DFT results

| crystal | space group | functional | result |
|---|---|---|---|
| NaHF2 | R-3m | DFT-LDA | volume of the conventional unit cell (hexagonal axes, Z = 3) 132.1 Å³; volume per atom 11.01 Å³ |
| monoclinic NaHSe | C2 | GGA-PBEsol | volume of the conventional unit cell (12 atoms) 296.5 Å³ |
| monoclinic LiAsO₃ | C2/c | HSEsol | volume of the conventional unit cell (Z = 8) 457.2 Å³ |
| tetragonal NbNiSi₂ | I4̄m2 | GGA-PBE | volume of the conventional unit cell (Z = 2) 108.9 Å³ |
| CaLaPb6 | Fm-3m | DFT-LDA | volume of the conventional unit cell (32 atoms) 892.5 Å³ |
| cubic MgAl₂Se₄ | Fd3̄m | r²SCAN | volume of the conventional unit cell (56 atoms) 1246 Å³; volume per atom 22.25 Å³ |
| Fe4CoGa2 | R-3m | MACE-MPA-0 (machine-learned potential) | volume of the conventional unit cell (hexagonal axes) 257.2 Å³; number of formula units Z 3 |
| YAgS2 | C2/m | DFT-LDA | volume of the conventional unit cell 343.7 Å³; number of atoms in the cell 16 |
| rhombohedral KAsF₆ | R3̄ | GGA-PBEsol | volume of the conventional unit cell (hexagonal axes, 24 atoms) 342.4 Å³; volume per atom 14.26 Å³ |
| orthorhombic Nb₂O₅ | Fmm2 | r²SCAN | volume of the conventional unit cell (Z = 36) 3588 Å³ |
| tetragonal Y₂NiAu₃Ga₄ | P4̄m2 | r²SCAN | volume of the conventional unit cell (10 atoms) 187.2 Å³ |
| tetragonal Li₂FeF₆ | P4₂/mnm | r2SCAN+U | volume of the conventional unit cell (18 atoms) 187.9 Å³; volume per atom 10.44 Å³ |